{"formula": "KPaS3", "sg": "R-3", "xc": "r2SCAN+rVV10", "unit cell volume (hexagonal axes, Z = 6) [Å³]": 888.6, "volume per atom [Å³]": 29.62}
{"formula": "Y2CoZnC", "sg": "P4/mmm", "xc": "r2SCAN meta-GGA", "unit cell volume (5 atoms) [Å³]": 89.38}
{"formula": "Pd4Si", "sg": "Cmmm", "xc": "r2SCAN meta-GGA", "unit cell volume [Å³]": 151.5, "number of atoms in the cell": 10}
{"formula": "LiBeP", "sg": "P63/mmc", "xc": "revTPSS", "unit cell volume [Å³]": 83.47, "number of formula units Z": 2}
{"formula": "Se", "sg": "C2/m", "xc": "r2SCAN+D3(BJ)", "unit cell volume (4 atoms) [Å³]": 108.8}
{"formula": "InAlO3", "sg": "Cm", "xc": "MACE-MPA-0 (machine-learned potential)", "unit cell volume [Å³]": 235.9, "number of atoms in the cell": 20}
{"formula": "CuHg2GaTe3S", "sg": "Cm", "xc": "SevenNet-0 (machine-learned potential)", "unit cell volume (16 atoms) [Å³]": 477.2}
{"formula": "NiTiSiO5", "sg": "Pnma", "xc": "r2SCAN meta-GGA", "unit cell volume (Z = 4) [Å³]": 352.3}
{"formula": "ScRh3", "sg": "Pm-3m", "xc": "LAK", "unit cell volume (4 atoms) [Å³]": 62.20, "volume per atom [Å³]": 15.55}
{"formula": "Ti6In2N", "sg": "P-3m1", "xc": "r2SCAN meta-GGA", "unit cell volume (Z = 1) [Å³]": 147.1}
{"formula": "Be2Pb2PAs3", "sg": "C2", "xc": "HSE06 hybrid DFT", "unit cell volume [Å³]": 358.7, "number of atoms in the cell": 16}
{"formula": "Cs6ZnSnSe6", "sg": "Cm", "xc": "PET-OMat-S+D3(BJ) (machine-learned potential)", "unit cell volume (Z = 2) [Å³]": 1127, "volume per atom [Å³]": 40.25}
{"formula": "ErPO4", "sg": "I41/amd", "xc": "r2SCAN meta-GGA", "unit cell volume [Å³]": 278.9, "number of atoms in the cell": 24}
{"formula": "MoNi4", "sg": "I4/m", "xc": "DFT (PBE)", "unit cell volume [Å³]": 117.0, "number of atoms in the cell": 10}
{"formula": "YPdSn2", "sg": "P4/nmm", "xc": "r2SCAN meta-GGA", "unit cell volume (Z = 2) [Å³]": 187.3}
{"formula": "Ti3GaC", "sg": "Pmmn", "xc": "r2SCAN meta-GGA", "unit cell volume [Å³]": 140.7, "number of formula units Z": 2}
{"formula": "MgZnO2", "sg": "P-4m2", "xc": "WC", "unit cell volume [Å³]": 48.00, "number of formula units Z": 1}
{"formula": "Nb4GePN2", "sg": "P-6m2", "xc": "HISS", "unit cell volume (8 atoms) [Å³]": 107.5}
{"formula": "Hf2NbSb", "sg": "P4/mmm", "xc": "rVV10", "unit cell volume [Å³]": 85.30, "number of atoms in the cell": 4, "volume per atom [Å³]": 21.33}
{"formula": "CaCd2C3N6", "sg": "C2/m", "xc": "r2SCAN meta-GGA", "unit cell volume (24 atoms) [Å³]": 328.2}
{"formula": "Hg3Se2Cl2", "sg": "I213", "xc": "r2SCAN meta-GGA", "unit cell volume [Å³]": 774.5, "number of atoms in the cell": 28, "volume per atom [Å³]": 27.66}
{"formula": "Ga5N4As", "sg": "I-4m2", "xc": "N12", "unit cell volume (20 atoms) [Å³]": 261.3}
{"formula": "SrO", "sg": "P63/mmc", "xc": "DFT (PBEsol)", "unit cell volume [Å³]": 66.60, "number of atoms in the cell": 4}
{"formula": "15R-ZnS", "xc": "PET-OMAD-S (machine-learned potential)", "unit cell volume (hexagonal axes) [Å³]": 576.7, "number of atoms in the cell": 30}
{"formula": "Sr2Pt", "sg": "Pnma", "xc": "r2SCAN meta-GGA", "unit cell volume (Z = 4) [Å³]": 374.5}
{"formula": "GdAl3B3", "sg": "P63/mmc", "xc": "PBE+U", "unit cell volume [Å³]": 209.9, "number of atoms in the cell": 14}
{"formula": "Sc2Rh3O8", "sg": "C2/m", "xc": "r2SCAN meta-GGA", "unit cell volume [Å³]": 297.2, "number of formula units Z": 2}
{"formula": "Mg4AuCu2Ga", "sg": "C2/m", "xc": "HISS", "unit cell volume [Å³]": 270.1, "number of atoms in the cell": 16}
{"formula": "Ba3CoPtO6", "sg": "C2/c", "xc": "PBE+U", "unit cell volume (44 atoms) [Å³]": 691.2, "volume per atom [Å³]": 15.71}
{"formula": "In2Te5", "sg": "C2/m", "xc": "HSE06+D3", "unit cell volume [Å³]": 495.6, "number of atoms in the cell": 14, "volume per atom [Å³]": 35.40}
{"formula": "Sn2Bi2STe4", "sg": "P-3m1", "xc": "r2SCAN+rVV10", "unit cell volume (9 atoms) [Å³]": 285.8}
{"formula": "La2SiICl", "sg": "C2/m", "xc": "r2SCAN+rVV10", "unit cell volume (20 atoms) [Å³]": 632.4}